Calculated properties

With the study of adsorption in HSE06+D4 (starting from r2SCAN+rVV10's structures), we obtain for C₂CoN₂S₂ (001) (space group C2/m, no. 12) a ΔE_ads(CO) at the HSE06-D4 level of -0.13 eV.
Calculations on monoclinic LuTaO₄(010) grown on cubic Si(111) with r2SCAN+rVV10 yield a shortest interatomic distance across the interface of 1.71 angstrom.
Calculations on PdRh₂Sr₆ (space group P3̄1m, no. 162) with r²SCAN yield a spectral width of the hyperbolic regime of 0.00 eV and a mean imaginary part of the interband dielectric function from 800 to 2500 nm of 24.
Calculations on pseudobrookite-type FeO₅Ti₂ (at 600 K) with r2SCAN+U yield a third- to second-order force ratio F3/F2 in percent at classical thermal displacements of 20, a percentage of the inverse lifetime of heat-carrying phonons due to four-phonon collisions of 16 and a wave-like tunneling share of κL in percent of 24.